MgGeSbAs in I2₁2₁2₁ / HSE12 / unit cell volume (16 atoms) 440.5 Å³
TlAlH4 in I4/mcm / PBE / cell volume V (Z = 4) 291.3 Å³
Ag2SnF6 in P-31m / PBE / cell volume V 147.1 Å³ / number of formula units Z 1
Cs₄ZnSb₂ in R3̄m / r2SCAN+SOC / volume of the conventional unit cell (hexagonal axes) 1121 Å³ / number of formula units Z 3
ZnB₁₂O₁₄(OH)₁₀ in P2₁/c / RPBE / unit cell volume (94 atoms) 925.0 Å³
Li₂AcBSe₃S in Cm / r2SCAN / cell volume V 338.4 Å³ / number of atoms in the cell 16
Li₈Te₃O in Pm3̄m / PBE / conventional cell volume (Z = 1) 226.7 Å³
ScZnAlO₄ in R3m / r2SCAN / unit cell volume (hexagonal axes) 227.5 Å³ / number of formula units Z 3